First-principles data

Q: What does PBEsol give for BaHgGa2Al [I-4m2]?
A: The min. optical phonon freq. at Γ (imag. as negative) is 53.24 cm⁻¹.

Q: What does r2SCAN give for RhAsS [Pca2_1]?
A: The maximum thickness-shear electromechanical coupling coefficient k² is 0.2 %, the largest thin-film piezoelectric coefficient e_31,f is 0.22 C m⁻² and the maximum energy harvesting figure of merit is 0.26 GPa.

Q: What does r²SCAN+rVV10 give for IrVSe4 [Cm]?
A: The DOS at the Fermi level (SOC included) is 0.09 per eV per atom.

Task: estimate the r2SCAN result for V2WCr [Immm].
Answer: principal component of the electric field gradient at the vanadium site -0.93 ×10²¹ V/m², EFG asymmetry parameter η at the V site 0.78, V quadrupolar coupling magnitude 1.17 MHz, highest ν_NQR(V) 0.234 MHz, principal component of the electric field gradient at the tungsten site -7.28 ×10²¹ V/m² and EFG asymmetry parameter η at the W site 0.53

Task: estimate the r²SCAN+rVV10 result for Na2CeNpTe4 [P2/m].
Answer: magnetisation μ_0M 0.22 T

Q: What does HSE06 give for AuInTe4 [C2/m]?
A: The calculated electronic band gap E_g with SOC included is 0.00 eV.

Task: estimate the r²SCAN + spin-orbit coupling result for NiPtCu [P4/nmm].
Answer: anisotropy constant K -2.37 MJ/m³, anisotropy energy E_ani -0.56 meV per magnetic atom and spin-only magnetisation 0.29 T

Task: estimate the r2SCAN result for Ca2Pt3Zn [R-3m].
Answer: bulk elastic modulus 124 GPa